Calculated properties

TiNb2CN2 (space group Amm2) by LAK → calculated band gap 0.0 eV
thiospinel CuFeRh4S8 by DFT-HSE06 → calculated band gap 1.3 eV
monoclinic AgZnPO4 (space group P21/c) by DFT-HSE06 → calculated band gap 3.6 eV
orthorhombic Na2C2 (space group Immm) by DFT-HSE06 → calculated band gap 4.8 eV
orthorhombic SbAsSe3 (space group Pnma) by DFT-HSE06 → calculated band gap 0.9 eV
trigonal Mg2In2Se3Te2 (space group P-3m1), constrained to the Mg2In2S3Te2 lattice by HSE06+D3(BJ) → calculated band gap 1.7 eV
trigonal C6H10O3 (space group P32) by DFT-HSE06 → calculated band gap 6.3 eV
rhombohedral BaBi2ZrO6 (space group R3) by DFT-HSE06 → calculated band gap 4.1 eV
YNaSTe (space group R3m) by DFT-r2SCAN → calculated band gap 1.6 eV
monoclinic CsTlSnO3 (space group C2/c) by DFT-HSE06 → calculated band gap 3.1 eV
monoclinic Li2AcPuSe4 (space group P2/m) by r²SCAN+rVV10 → calculated band gap 0.8 eV
hexagonal HfTaMoSe6 (space group P63/m) by r²SCAN+rVV10 → calculated band gap 0.1 eV
BaSr2PtO6 (space group P21/c) by DFT-HSE06 → calculated band gap 0.8 eV
MnGe(BO3)2 (space group R-3) by DFT-HSE06 → calculated band gap 5.1 eV
tetragonal Ti6VTc3O20 (space group I41md) by r²SCAN+U → calculated band gap 0.7 eV
TiFeN (space group P4/nmm) by PBEsol+SOC → calculated band gap 0.0 eV
wolframite-type ScTaO4 (space group P2/c) by SOGGA → calculated band gap 4.1 eV
orthorhombic ZnSiO3 (space group Cmme) by DFT-HSE06 → calculated band gap 5.4 eV
rhombohedral SrIn2SnO6 (space group R3) by DFT-HSE06 → calculated band gap 3.0 eV
PbYCuSe3 (space group Cmcm) by DFT-HSE06 → calculated band gap 2.0 eV
two-layer pseudowollastonite (CaSiO3), (001) biaxial strain, ε = -1% by r²SCAN+D4 → calculated band gap 5.5 eV
tetragonal Ag2BeSnTe4 (space group I-42m) by DFT-HSE06 → calculated band gap 0.3 eV
triclinic HgIn2TeS3 (space group P1) by DFT-HSE06 → calculated band gap 1.7 eV
rhombohedral EuMo6S8 by DFT-HSE06 → calculated band gap 0.0 eV
orthorhombic CsYZnSe3 (space group Cmcm) by vdW-DF-cx → calculated band gap 2.1 eV; vs measured: band gap = 2.41 eV (orthorhombic, single crystal, (010) face)
cubic Pb2AlBiO6 (space group Fm-3m), constrained to the Ba2AlBiO6 lattice by DFT-HSE06 → calculated band gap 1.2 eV
full-Heusler Sr2AuBi by DFT-HSE06 → calculated band gap 0.7 eV
CoRh2Pt9 (space group P4/mmm) by DFT-r2SCAN → calculated band gap 0.0 eV
monoclinic CuSnO2 (space group C2/m), (010) biaxial strain, ε = -1.5% by HSE06+D3(BJ) → calculated band gap 1.9 eV
orthorhombic Sr2Ni3 (space group Immm) by PBEsol+DMFT → calculated band gap 0.0 eV
triclinic ordered Ir2Te1.25S1.75 (space group P1), (001) biaxial strain, ε = +1.2% by PBE0-1/3 → calculated band gap 1.7 eV
orthorhombic CoMo3 (space group Immm), [001] axis strained by +1%, remaining dimensions unchanged by DFT (LDA) → calculated band gap 0.0 eV